First-principles data

Q: What does r2SCAN+SOC give for GeRuSe (Pmn2₁, orthorhombic) (remark: The undoped crystal's own electrons and holes change the coefficient by 10 μV/K or more up to 10¹⁸ per cm³ at 600 K and up to 10²⁰ at 900 K, and the second set's often at heavier doping and lower temperature too. Those values, of which some even have their sign reversed, hang on the gap, and on giving electrons and holes the same relaxation time. r2SCAN usually makes a gap too narrow. HSE06 gives these bands a gap of 1.10 eV)?
A: The undoped Seebeck coefficient (600 K) is -124 μV/K and the undoped Seebeck coefficient (900 K) is -102 μV/K.

Q: What does r2SCAN give for a Sr₂CoAuN(1 1 0) slab (P4/mmm, tetragonal) (outermost layer a half layer of Sr, subsurface CoAuN)?
A: The tensile surface stress averaged over directions is 0.8 N/m.

Task: estimate the GFN1-xTB (tight binding) result for Al₃GaPAs₂Sb (P1, triclinic).
Answer: shear modulus (Hill average) 27.75 GPa, Young's modulus (Hill average) 72.70 GPa, highest zone-centre vibration of the computed cell 395.2 cm⁻¹, energy of mixing from Ga4PAs2Sb and Al4PAs2Sb in the I-4 structure -26.13 meV/atom, Poisson's ratio (Hill average) 0.310 and Vickers hardness (empirical estimate) 4.190 GPa

Q: What does RPBE against the same structure relaxed again give for NaCdAs (P4/nmm) (compare: structure)?
A: The energy in RPBE above the lower structure in its try's report is 18 meV per atom.

Q: What does r2SCAN+rVV10 give for iridium incorporated on the osmium sublattice in Li₄OsH₆ (R3̄c, rhombohedral) (1 in every 4 substituted) (remark: doubtful)?
A: The net spin moment of the cell is 0.407 μB and the largest spin moment on one atom is 0.070 μB.

Task: estimate the MS1 result for WPt₅ (P4/mmm, tetragonal).
Answer: volume 14.9 Å³ per atom

Q: What does HSE06+SOC give for holes in CsAgCl2 (Cmcm)?
A: The Seebeck coefficient at 900 K (doping 1e+18 per cm³) is 765 μV/K, the Seebeck coefficient at 900 K (doping 1e+19 per cm³) is 567 μV/K, the Seebeck coefficient at 900 K (doping 1e+20 per cm³) is 368 μV/K and the Seebeck coefficient at 900 K (doping 1e+21 per cm³) is 170 μV/K.

Q: What does M06-SX give for In2GaSb3 (Imm2)?
A: The calculated smallest direct gap is 0.428 eV.

Task: estimate the r2SCAN result for TlNbO4 (C2/c).
Answer: net moment 0.00 μB per atom

Q: What does HSE06+SOC give for hole-type charge carriers in Ag₂HgSiTe₃Se (Cm, monoclinic)?
A: The highest power factor over relaxation time (300 K) is 6.4 ×10¹⁰ W/(m K² s), the highest power factor over relaxation time (600 K) is 21 ×10¹⁰ W/(m K² s) and the highest power factor over relaxation time (900 K) is 37 ×10¹⁰ W/(m K² s).

Q: What does r2SCAN give for β-magnesium molybdate (biaxially strained by -0.75% in the (001) plane)?
A: The energy relative to the unstrained cell is 1.051 meV/atom and the mean in-plane stress, positive in tension is -1.400 GPa.

Task: estimate the r2SCAN result for Cs₂CaCu₃F₁₂ (R3̄m, rhombohedral).
Answer: states at the Fermi level 0.22 per eV per atom

Task: estimate the r2SCAN result for La₅Pt₃Cu₂Al₁₅ (I4mm, tetragonal).
Answer: plasma frequency 3.65 eV, rms Fermi velocity 4.91 ×10⁵ m/s, resistivity times mean free path 19.2 ×10⁻¹⁶ Ω m², lowest plasma frequency 2.46 eV, highest plasma frequency 4.11 eV and resistivity times mean free path along best axis 15.5 ×10⁻¹⁶ Ω m²

Task: estimate the HSE06 result for a magnesium-site vacancy in corundum-type Mg₄Ta₂O₉ (P3̄c1, trigonal) (4d position, fractional coordinates 1/3, 2/3, 0.02).
Answer: transition level above valence band (+3/+2) 0.76 eV, transition level below conduction band (+3/+2) 5.29 eV, transition level above valence band (+2/+1) 0.93 eV and transition level below conduction band (+2/+1) 5.11 eV

Q: What does rVV10 give for GeSc2STe3 (R3m) (+1% biaxial strain in the (0001) plane) (remark: without LO-TO splitting)?
A: The top optical phonon is 260 cm⁻¹.

Task: estimate the r2SCAN result for ZrTa2B6 (P6/mmm).
Answer: volume 9.5 Å³ per atom

Task: estimate the r2SCAN+rVV10 result for Rb₈Au₃Br₄Cl (R3̄m, rhombohedral).
Answer: nearest neighbours (Rb–Cl) 3.35 Å, nearest neighbours (Rb–Br) 3.39 Å and nearest neighbours (Rb–Au) 3.42 Å

Task: estimate the r2SCAN result for SrYCu₁₀ (Pmmm, orthorhombic).
Answer: energy of formation -0.12 eV per atom

Q: What does r2SCAN give for magnesium incorporated on the sodium sublattice in Na₄TcO₅ (I4, tetragonal) (1 in every 12 substituted) (remark: doubtful: the cells may be in different spin or electronic states, so their differences needn't come from the stated change)?
A: The density of states within about 0.4 eV of the Fermi level is 0.416 states/eV per atom.

Task: estimate the r2SCAN result for Ba₅RhAu (C2/c, monoclinic).
Answer: mean Bader basin volume (Ba) 48.6 Å³, mean Bader basin volume (Rh) 45.0 Å³ and mean Bader basin volume (Au) 54.7 Å³

Q: What does r2SCAN+SOC give for Cs₂ReH₉ (P6̄2m, hexagonal)?
A: The valence spin splitting is 12 meV, the valence spin splitting coefficient α is 0.12 eV Å and the conduction spin splitting is 0.00 meV.

Q: What does r2SCAN+rVV10 give for La₃TeS₂ (P3̄m1, trigonal)?
A: The colour CIELAB (L*) is 53, the colour CIELAB (a*) is 26, the colour CIELAB (b*) is 9 and the colour CIELAB (C*) is 27.

Task: estimate the r2SCAN+rVV10 with HSE06 band edges result for 1L-CaI₂/1L-WSSe.
Answer: electron barrier from the lower sheet into the upper 0.875 eV

Task: estimate the r2SCAN result for TmNiB₄ (Pbam, orthorhombic).
Answer: shear modulus 158 GPa, Young's modulus 380 GPa, Poisson ratio 0.20, density 8.04 g/cm³, hydrostatic bulk modulus 209 GPa and universal anisotropy index 0.36

Task: estimate the r2SCAN result for Zr₄C₂S (R3̄m, rhombohedral).
Answer: hydrostatic bulk modulus 144 GPa

Task: estimate the r2SCAN result for Au solute in Al at 750 K.
Answer: free energy of segregation to grain boundaries -0.472 eV, segregation energy at the deepest site -0.527 eV and volume added per dissolved atom 0.616 Å³

Task: estimate the r2SCAN+rVV10 result for SiC (111)B [F4̄3m] on top of hexagonal GaN (101̄0).
Answer: work of separation 3.13 J/m² and shortest distance across 1.61 Å

Task: estimate the rev-vdW-DF2 result for Ba2TlPCl2 (P-6m2).
Answer: volume 35.2 Å³ per atom

Q: What does r2SCAN+rVV10 give for a neutral selenium-site vacancy in Mg₂P₂Se₆ (R3̄, rhombohedral) (Se-rich)?
A: The defect formation energy is 1.31 eV.

Task: estimate the r2SCAN+rVV10 with HSE06 band edges result for a RbLaO₂ (101̄4)/SiGe (110) heterostructure.
Answer: valence offset (film less substrate) -1.73 eV and conduction offset (film less substrate) 2.00 eV

Q: What does r2SCAN give for Nb2Ru3Sn2 (R3m) (at 300 K)?
A: The frequency below which heat is carried (50%) is 71 cm-1 and the frequency below which heat is carried (90%) is 170 cm-1.

Q: What does r2SCAN give for Na₂Ag₂USe₄ (C2/m, monoclinic)?
A: The electron mass (at 7° from the normal to the ab plane) is 1.7 m_e, the electron mass (along b) is 3.8 m_e and the electron mass (at 7° from a) is 5.9 m_e.